Calculated properties

Calculations on 2H-AgGaO2 (P63/mmc) with r2SCAN yield an electron effective mass of 0.35 m_0. Calculations on ordered AlP<sub>0.5</sub>Sb<sub>0.5</sub> (P3m1) (pressurized to 1 GPa) with r2SCAN+D4 yield an electron effective mass of 0.19 m_0. Calculations on ordered Mg<sub>0.5</sub>Zn<sub>0.5</sub>Te (P-4m2) ((001) plane strained biaxially by +1%, remaining dimensions unchanged) with PBE+D3 yield an electron effective mass of 0.12 m_0. Calculations on ScGe2SbSe5 (P3m1) with rev-vdW-DF2 (remark: doubtful) yield an electron effective mass of 0.58 m_0. With r2SCAN, we obtain for InGeO<sub>3</sub> (P-31m) an electron effective mass of 0.26 m_0. With PBE+D3, we obtain for zinc-blende aluminium arsenide (pressurized to 4 GPa) an electron effective mass of 0.31 m_0. In the lab, AlAs (F-43m) at ambient pressure shows an electron mass of 0.71 m_e (density-of-states, X minimum). Calculations on Ti<sub>2</sub>Pt<sub>2</sub>GeSi (R3m) ((0001) plane strained biaxially by +1.6%, remaining dimensions unchanged) with PBE yield an electron effective mass of 0.58 m_0. Calculations on corundum-type In2O3 (R-3c) (-2.4% biaxial strain in the (0001) plane, other dimensions held) with PBEsol yield an electron effective mass of 0.18 m_0. Experimentally, unstrained In2O3 (Ia-3) has an electron mass of 0.3 m_e (crystalline).